Calculated properties

We ran DFT (PBEsol) on Ta3Co2Cu (space group P-3m1) and found that its volume of the conventional unit cell (Z = 1) is 84.15 Å³. When NiAg3In2 (space group P-3m1) is calculated with HSE06 hybrid DFT, the volume of the conventional unit cell (Z = 1) is 105.5 Å³. We ran PET-MAD-S 1.6 (machine-learned potential) on MgAuF5 (space group P-1) and found that its volume of the conventional unit cell is 95.48 Å³ and its number of formula units Z is 1. When La6BiSbS6 (space group Cm) is calculated with r2SCAN meta-GGA, the unit cell volume is 949.6 Å³ and the number of formula units Z is 2. We ran r2SCAN+rVV10 on KPaTe2 (space group R-3m) and found that its conventional cell volume (hexagonal axes, 12 atoms) is 422.5 Å³. When LaAg2Pb2 (space group I4/mmm) is calculated with PET-MAD-S 1.6 (machine-learned potential), the unit cell volume is 261.7 Å³, the number of atoms in the cell is 10 and the volume per atom is 26.17 Å³. We ran r2SCAN+D3(BJ)-ATM on InSb3SeTe5 (space group R3m) and found that its unit cell volume (hexagonal axes) is 948.6 Å³ and its number of atoms in the cell is 30. We ran PET-OMat-S (machine-learned potential) on Ba2Mn2AlIn5 (space group I4/mmm) (remark: not the ground state) and found that its unit cell volume is 525.4 Å³, its number of formula units Z is 2 and its volume per atom is 26.27 Å³.